DFT results

Al5 Ca1 Ni1 Pd1 [Imm2, no. 44]
functional: r2SCAN
bulk modulus: 89 GPa

PuO2(IO3)2 [P21/c]
functional: r2SCAN+rVV10 shifted to the HSE06 gap
onset of direct absorption at 1 per μm: 3.20 eV
calculated onset above band gap: 0.12 eV
onset of direct absorption at 10 per μm: 4.55 eV
direct absorption at 589 nm: 0.00 per μm
efficiency of an ideal solar cell 0.5 μm thick by direct absorption: 2.0 %

strontium magnesium tantalate (Sr3MgTa2O9) [P-3m1, no. 164], (0001) surface plane, outermost layer half a plane of Mg, subsurface SrO3, from the bulk band edges
functional: r2SCAN
surface ionization energy: 4.29 eV

C3 N5 Y1 [Pmmn, no. 59]
functional: r2SCAN+rVV10
net moment: 0.00 μB per atom